Task: estimate the SevenNet-0 (machine-learned potential) result for WMoO6 (#99).
Answer: volume of the unit cell 116.2 Å³ and number of formula units Z 1

Task: estimate the PET-OMat-S (machine-learned potential) result for SrCd2As2 (P-3m1).
Answer: volume of the unit cell 132.4 Å³ and number of atoms in the cell 5

Q: What does r2SCAN give for Zn4PdSr (#51)?
A: The volume of the unit cell (12 atoms) is 236.3 Å³ and the volume per atom is 19.69 Å³.

Task: estimate the HSE12s result for Co3Ag2Cu3 (P3m1) (remark: doubtful: the cell isn't fully relaxed).
Answer: volume of the unit cell 113.2 Å³, number of atoms in the cell 8 and volume per atom 14.15 Å³

Q: What does PBEsol give for RbNa2 (P-3m1)?
A: The volume of the unit cell (6 atoms) is 307.6 Å³.

Task: estimate the MACE-MPA-0 (machine-learned potential) result for Cu6Rh (#69).
Answer: volume of the unit cell 352.1 Å³, number of atoms in the cell 28 and volume per atom 12.58 Å³

Q: What does r2SCAN give for Cu3La3O7 (#8)?
A: The volume of the unit cell is 436.8 Å³ and the number of atoms in the cell is 26.

Task: estimate the PBEsol result for PbAlAg2La (#123).
Answer: volume of the unit cell (Z = 2) 231.4 Å³